Simulation summary

Formula  Space group  Method  Result
monoclinic Ni3 O16 P4 Sb1  No. 6  r2SCAN+U  energy above hull (E_hull) 101 meV atom⁻¹; total DOS at the Fermi energy 0.07 per eV per atom; Sommerfeld parameter γ from the bare DOS at E_F 4.3 mJ/(mol K²); D_calc 4.23 g/cm^3; ΔE_f with SOC -1.936 eV per atom
tetragonal Ag2 F6 Fr3  No. 139  r²SCAN  energy above hull (E_hull) 23 meV atom⁻¹; total DOS at the Fermi energy 0.12 per eV per atom; Sommerfeld parameter γ from the bare DOS at E_F 3.1 mJ/(mol K²); D_calc 6.85 g/cm^3; ΔE_f with SOC -2.153 eV per atom
monoclinic Cu2 Ga1 Zn3  No. 12  r²SCAN  energy above hull (E_hull) 45 meV atom⁻¹; cohesive energy per atom 2.57 eV per atom; total DOS at the Fermi energy 0.19 per eV per atom; Sommerfeld parameter γ from the bare DOS at E_F 2.70 mJ/(mol K²); D_calc 7.98 g/cm^3
cubic Co5 Ni1 Te8  No. 216  r²SCAN  energy above hull (E_hull) 34 meV atom⁻¹; cohesive energy per atom 3.44 eV per atom; total DOS at the Fermi energy 0.38 per eV per atom; Sommerfeld parameter γ from the bare DOS at E_F 12.5 mJ/(mol K²); D_calc 7.66 g/cm^3; ΔE_f with SOC -0.120 eV per atom
tetragonal Ca5 Pd2 Sn1  No. 140  r²SCAN  energy above hull (E_hull) 6 meV atom⁻¹; cohesive energy per atom 3.40 eV per atom; total DOS at the Fermi energy 0.57 per eV per atom; Sommerfeld parameter γ from the bare DOS at E_F 10.72 mJ/(mol K²); D_calc 3.95 g/cm^3; ΔE_f with SOC -0.668 eV per atom
rhombohedral Co3 Ir2  No. 166  r²SCAN  energy above hull (E_hull) 58 meV atom⁻¹; cohesive energy per atom 5.63 eV per atom; total DOS at the Fermi energy 1.00 per eV per atom; Sommerfeld parameter γ from the bare DOS at E_F 11.75 mJ/(mol K²); D_calc 14.83 g/cm^3; ΔE_f with SOC 0.051 eV per atom
tetragonal Sc2 Sn2 Zn1  No. 127  r²SCAN  energy above hull (E_hull) 129 meV atom⁻¹; cohesive energy per atom 3.66 eV per atom; total DOS at the Fermi energy 0.37 per eV per atom; Sommerfeld parameter γ from the bare DOS at E_F 4.35 mJ/(mol K²); D_calc 5.93 g/cm^3; ΔE_f with SOC -0.454 eV per atom
Ni4Cu4Ga  I4/mmm  r²SCAN  energy above hull (E_hull) 65 meV atom⁻¹; cohesive energy per atom 4.17 eV per atom; total DOS at the Fermi energy 0.53 per eV per atom; Sommerfeld parameter γ from the bare DOS at E_F 11.25 mJ/(mol K²); D_calc 9.23 g/cm^3
Y5Pd2Ga  I4/mcm  r²SCAN  energy above hull (E_hull) 29 meV atom⁻¹; cohesive energy per atom 4.60 eV per atom; total DOS at the Fermi energy 0.96 per eV per atom; Sommerfeld parameter γ from the bare DOS at E_F 18.16 mJ/(mol K²); D_calc 6.02 g/cm^3
cubic Cu2 O1 Ti3  No. 213  r²SCAN  energy above hull (E_hull) 38 meV atom⁻¹; cohesive energy per atom 5.14 eV per atom; total DOS at the Fermi energy 0.67 per eV per atom; Sommerfeld parameter γ from the bare DOS at E_F 9.48 mJ/(mol K²); D_calc 6.32 g/cm^3
tetragonal Ba3 In1 Sr4  No. 123  r²SCAN  energy above hull (E_hull) 29 meV atom⁻¹; cohesive energy per atom 2.11 eV per atom; total DOS at the Fermi energy 0.30 per eV per atom; Sommerfeld parameter γ from the bare DOS at E_F 5.76 mJ/(mol K²); D_calc 3.37 g/cm^3
Mg2Rh5B2As  P4/mbm  r²SCAN  energy above hull (E_hull) 0.0 meV atom⁻¹; cohesive energy per atom 5.21 eV per atom; total DOS at the Fermi energy 0.39 per eV per atom; Sommerfeld parameter γ from the bare DOS at E_F 9.3 mJ/(mol K²); D_calc 8.56 g/cm^3
monoclinic Nb2 Pt1 Se7  No. 12  r2SCAN+rVV10  energy above hull (E_hull) 18 meV atom⁻¹; cohesive energy per atom 4.60 eV per atom; total DOS at the Fermi energy 0.11 per eV per atom; Sommerfeld parameter γ from the bare DOS at E_F 2.7 mJ/(mol K²); D_calc 6.98 g/cm^3; ΔE_f with SOC -0.734 eV per atom
orthorhombic Ni4 Sc2 Zn3  No. 64  r²SCAN  energy above hull (E_hull) 53 meV atom⁻¹; cohesive energy per atom 3.82 eV per atom; total DOS at the Fermi energy 0.52 per eV per atom; Sommerfeld parameter γ from the bare DOS at E_F 10.98 mJ/(mol K²); D_calc 6.87 g/cm^3
orthorhombic Ca2 P3 Rh3  No. 71  r²SCAN  energy above hull (E_hull) 41 meV atom⁻¹; cohesive energy per atom 4.93 eV per atom; total DOS at the Fermi energy 0.31 per eV per atom; Sommerfeld parameter γ from the bare DOS at E_F 5.84 mJ/(mol K²); D_calc 5.95 g/cm^3
hexagonal Al3 La2 Ru1  No. 194  r²SCAN  energy above hull (E_hull) 0.0 meV atom⁻¹; cohesive energy per atom 4.73 eV per atom; total DOS at the Fermi energy 0.29 per eV per atom; Sommerfeld parameter γ from the bare DOS at E_F 4.08 mJ/(mol K²); D_calc 6.02 g/cm^3
monoclinic La1 Sc2  No. 12  r²SCAN  energy above hull (E_hull) 76 meV atom⁻¹; cohesive energy per atom 3.92 eV per atom; total DOS at the Fermi energy 1.30 per eV per atom; Sommerfeld parameter γ from the bare DOS at E_F 9.21 mJ/(mol K²); D_calc 4.37 g/cm^3
PdGa  P213  r²SCAN  energy above hull (E_hull) 0.0 meV atom⁻¹; cohesive energy per atom 4.13 eV per atom; total DOS at the Fermi energy 0.26 per eV per atom; Sommerfeld parameter γ from the bare DOS at E_F 1.24 mJ/(mol K²); D_calc 9.92 g/cm^3
orthorhombic Au1 Sr1  No. 63  r²SCAN  energy above hull (E_hull) 0.0 meV atom⁻¹; cohesive energy per atom 3.43 eV per atom; total DOS at the Fermi energy 0.62 per eV per atom; Sommerfeld parameter γ from the bare DOS at E_F 2.94 mJ/(mol K²); D_calc 8.02 g/cm^3; ΔE_f with SOC -0.815 eV per atom
orthorhombic Au8 Ga2 Zn3  No. 65  r²SCAN  energy above hull (E_hull) 52 meV atom⁻¹; cohesive energy per atom 3.02 eV per atom; total DOS at the Fermi energy 0.28 per eV per atom; Sommerfeld parameter γ from the bare DOS at E_F 8.5 mJ/(mol K²); D_calc 13.7 g/cm^3; ΔE_f with SOC -0.141 eV per atom
monoclinic As4 Hf1 Ni4 Ti2  No. 6  r²SCAN  energy above hull (E_hull) 20 meV atom⁻¹; cohesive energy per atom 4.92 eV per atom; total DOS at the Fermi energy 0.23 per eV per atom; Sommerfeld parameter γ from the bare DOS at E_F 5.9 mJ/(mol K²); D_calc 8.15 g/cm^3; ΔE_f with SOC -0.755 eV per atom
rhombohedral Au3 Mg4 Pd1  No. 166  r²SCAN  energy above hull (E_hull) 0.0 meV atom⁻¹; cohesive energy per atom 3.29 eV per atom; total DOS at the Fermi energy 0.24 per eV per atom; Sommerfeld parameter γ from the bare DOS at E_F 4.56 mJ/(mol K²); D_calc 9.68 g/cm^3; ΔE_f with SOC -0.648 eV per atom
hexagonal Au2 Nb1  No. 191  r²SCAN  energy above hull (E_hull) 0.0 meV atom⁻¹; cohesive energy per atom 4.59 eV per atom; total DOS at the Fermi energy 0.27 per eV per atom; Sommerfeld parameter γ from the bare DOS at E_F 1.95 mJ/(mol K²); D_calc 15.66 g/cm^3; ΔE_f with SOC -0.212 eV per atom
BaSrZn2Ga2  P-3m1  r²SCAN  energy above hull (E_hull) 29 meV atom⁻¹; cohesive energy per atom 2.47 eV per atom; total DOS at the Fermi energy 0.48 per eV per atom; Sommerfeld parameter γ from the bare DOS at E_F 6.72 mJ/(mol K²); D_calc 5.12 g/cm^3
orthorhombic Ca6 Ga1 Mg5  No. 71  r²SCAN  energy above hull (E_hull) 40 meV atom⁻¹; cohesive energy per atom 2.14 eV per atom; total DOS at the Fermi energy 0.66 per eV per atom; Sommerfeld parameter γ from the bare DOS at E_F 18.7 mJ/(mol K²); D_calc 2.00 g/cm^3
tetragonal Y1 Zn4  No. 139  r²SCAN  energy above hull (E_hull) 91 meV atom⁻¹; cohesive energy per atom 2.28 eV per atom; total DOS at the Fermi energy 0.23 per eV per atom; Sommerfeld parameter γ from the bare DOS at E_F 2.70 mJ/(mol K²); D_calc 6.78 g/cm^3
Ti5Mn4Al  P4/mmm  r²SCAN  energy above hull (E_hull) 22 meV atom⁻¹; cohesive energy per atom 4.19 eV per atom; total DOS at the Fermi energy 0.67 per eV per atom; Sommerfeld parameter γ from the bare DOS at E_F 15.7 mJ/(mol K²); D_calc 5.73 g/cm^3
hexagonal Fe1 Sn2 Zr6  No. 189  r²SCAN  energy above hull (E_hull) 25 meV atom⁻¹; cohesive energy per atom 5.42 eV per atom; total DOS at the Fermi energy 0.96 per eV per atom; Sommerfeld parameter γ from the bare DOS at E_F 20.25 mJ/(mol K²); D_calc 7.19 g/cm^3; ΔE_f with SOC -0.385 eV per atom
HgSnPo  P4/nmm  r2SCAN+rVV10  energy above hull (E_hull) 40 meV atom⁻¹; cohesive energy per atom 2.28 eV per atom; total DOS at the Fermi energy 0.10 per eV per atom; Sommerfeld parameter γ from the bare DOS at E_F 0.69 mJ/(mol K²); D_calc 9.38 g/cm^3; ΔE_f with SOC 0.002 eV per atom
rhombohedral Ca1 Sc1 Te2  No. 166  r2SCAN+rVV10  energy above hull (E_hull) 64 meV atom⁻¹; cohesive energy per atom 4.44 eV per atom; total DOS at the Fermi energy 0.56 per eV per atom; Sommerfeld parameter γ from the bare DOS at E_F 5.32 mJ/(mol K²); D_calc 5.04 g/cm^3; ΔE_f with SOC -1.571 eV per atom
LaMgIrGe2  I-4m2  r²SCAN  energy above hull (E_hull) 50 meV atom⁻¹; cohesive energy per atom 4.83 eV per atom; total DOS at the Fermi energy 0.37 per eV per atom; Sommerfeld parameter γ from the bare DOS at E_F 4.40 mJ/(mol K²); D_calc 8.45 g/cm^3; ΔE_f with SOC -0.725 eV per atom
trigonal O6 Sr1 Ta1 Te1  No. 163  r²SCAN  energy above hull (E_hull) 145 meV atom⁻¹; cohesive energy per atom 5.57 eV per atom; total DOS at the Fermi energy 0.40 per eV per atom; Sommerfeld parameter γ from the bare DOS at E_F 8.46 mJ/(mol K²); D_calc 6.10 g/cm^3; ΔE_f with SOC -2.332 eV per atom